Simulation summary

With r2SCAN+U, we obtain for Ba<sub>2</sub>NpI<sub>8</sub> (No. 12) a mean Bader basin volume (Ba) of 31.0 Å³, a mean Bader basin volume (Np) of 21.4 Å³ and a mean Bader basin volume (I) of 53.7 Å³.
Calculations on Sc<sub>3</sub>GaO (No. 63) with r2SCAN yield a mean Bader basin volume (Sc) of 13.2 Å³, a mean Bader basin volume (Ga) of 31.0 Å³ and a mean Bader basin volume (O) of 12.6 Å³.